Formula; Space group; System; Theory; Remark; Result
SnS₂/HfS₂ van der Waals heterostructure; -; -; r2SCAN+rVV10 with HSE06 band edges; this method failed a lab check: barrier for holes; hole barrier from the lower sheet into the upper 0.504 eV
Ta5Nb3O12; R3; temperature: 300, grain: 50; r2SCAN; -; "lattice thermal conductivity in its best direction at 300 K by the Boltzmann equation in r2SCAN 14.36 W/(m K); mean lattice thermal conductivity with one isotope of each element at 300 K by the Boltzmann equation in r2SCAN 12.96 W/(m K); share of the heat-carrying phonons' scattering that is by four-phonon collisions at 300 K by the Boltzmann equation in r2SCAN 1.6 %; free path beyond which half of the heat is carried at 300 K by the Boltzmann equation in r2SCAN 147.6 nm; lattice thermal conductivity along a at 300 K by the Boltzmann equation in r2SCAN 12.25 W/(m K); lattice thermal conductivity along b at 300 K by the Boltzmann equation in r2SCAN 12.25 W/(m K)"